First-principles data

| crystal | space group | system | functional | remark | result |
|---|---|---|---|---|---|
| rhombohedral HgAl<sub>4</sub>As<sub>4</sub>S | R3m | - | PET-OMAD-S (machine-learned potential) | - | formation enthalpy -0.42 eV per atom |
| Y2Ir2Se | I4/mmm | - | DFT (r2SCAN) | - | cell volume per atom 21.6 Å^3/atom |
| orthorhombic Sr<sub>3</sub>Ni<sub>3</sub>Zn | Cmcm | - | DFT (r2SCAN) | - | average Bader charge of Sr 1.18 e; average Bader charge of Ni -1.03 e; average Bader charge of Zn -0.45 e |
| rhombohedral RbSmSe<sub>2</sub>(10-11)/tetragonal InGaP<sub>2</sub>(112) [zincblende (110)] heterojunction | - | - | r2SCAN+rVV10 with HSE06 band edges | 4f levels left out | valence band offset E<sub>v</sub>(RbSmSe<sub>2</sub>) − E<sub>v</sub>(InGaP<sub>2</sub>) -0.42 eV; conduction band offset E<sub>c</sub>(RbSmSe<sub>2</sub>) − E<sub>c</sub>(InGaP<sub>2</sub>) 0.31 eV |
| Mn3ZnGe2 | P6/mmm | - | SevenNet-0 (machine-learned potential) | - | formation enthalpy -0.03 eV per atom |
| zincblende SiGe | - | Si-site vacancy adjacent to a Si-site vacancy (VSi–VSi), modeled as an ordered alloy | hybrid DFT (HSE06) | v_Si–v_Si(+1) can rearrange into a lower defect; v_Si–v_Si can rearrange into a lower defect; shallow levels aren't counted | most positive stable charge state 1 e |
| monoclinic SrGe<sub>2</sub>O<sub>5</sub> | C2/c | - | DFT (r2SCAN) | - | E(VB) − E(VB−1) 0.12 eV |
| Ba6AsP3 | R3 | - | r2SCAN and r2SCAN+rVV10 | signs depend on the cell's orientation | electronic EO coefficient r<sub>13</sub>^el 0.19 pm/V; electronic EO coefficient r<sub>33</sub>^el 0.35 pm/V; electronic EO coefficient r<sub>51</sub>^el 0.17 pm/V; electronic EO coefficient r<sub>22</sub>^el 0.15 pm/V; electronic EO coefficient r<sub>41</sub>^el 0.00 pm/V; electronic EO coefficient r<sub>11</sub>^el 0.06 pm/V |
| tetragonal Be<sub>2</sub>Am<sub>2</sub>GeO<sub>7</sub> | P-42<sub>1</sub>m | - | DFT (r2SCAN) | - | conduction-band density-of-states effective mass 9.3 m0; effective conduction band density of states (300 K) 7.2e+20 cm^-3; energy separation to the next conduction band of the same spin 0.00 eV; energy separation to the opposite-spin conduction band minimum 2.29 eV; hole effective mass 25 m0; hole density-of-states effective mass 18 m0 |
| tetragonal CuCd<sub>2</sub>GaO<sub>4</sub> | I-42m | - | DFT (PBEsol) | without LO-TO splitting | highest optical phonon frequency at Γ 592 cm⁻¹ |
| rhombohedral Be<sub>2</sub>SiO<sub>4</sub> | R-3 | - | r2SCAN+D3 | - | electronic dielectric constant 2.74 |
| trigonal NaLiCrCl<sub>6</sub> | P312 | - | hybrid DFT (HSE06) | - | calculated VBM–CBM gap 0.75 eV |
| cubic Y<sub>2</sub>O<sub>3</sub> | Ia-3 | Y-site Ca adjacent to Y-site Ca (CaY–CaY) | hybrid DFT (HSE06) | - | complex binding energy (Ca<sub>Y</sub><sup>×</sup> + Ca<sub>Y</sub><sup>×</sup> → (Ca<sub>Y</sub>–Ca<sub>Y</sub>)<sup>×</sup>, positive if bound) 0.68 eV; complex binding energy (Ca<sub>Y</sub>′ + Ca<sub>Y</sub>′ → (Ca<sub>Y</sub>–Ca<sub>Y</sub>)′′, positive if bound) -0.37 eV |
| ε-Ti2N | P42/mnm | neutral Ti vacancy, 24-atom cell, Ti-rich | DFT (LDA) | doubtful: it includes the strain energy of another functional's geometry | formation energy 4.43 eV |
| amorphous Al2SiO5 | - | N on O's site, mean over sites | hybrid DFT (HSE06) | this method failed its lab check; a learned potential made the glass; HSE06 spreads holes too much in silica | transition level ε(+/0) measured from the VBM 1.29 eV; transition level ε(+/0) measured down from the CBM 4.45 eV; transition level ε(0/−) measured from the VBM 2.42 eV; transition level ε(0/−) measured down from the CBM 3.31 eV; transition level ε(+/−) measured from the VBM 1.86 eV; transition level ε(+/−) measured down from the CBM 3.88 eV |
| trigonal GaAl<sub>5</sub>As<sub>5</sub>Sb | P3m1 | Sb-site P (PSb), 1 out of 4 | DFT (r2SCAN) | - | energy of substitution -1.17 eV |